First-principles data

Within r2SCAN, CuRhSe2 (R-3m) is found to have an electron density-of-states effective mass of 0.98 m0, a conduction-band effective DOS at 300 K of 2.4e+19 per cm³, an energy separation to the next conduction band of 2.04 eV, a mh of 1.1 m0, a hole DOS mass mdh of 3.8 m0 and a Nv at 300 K of 1.8e+20 per cm³.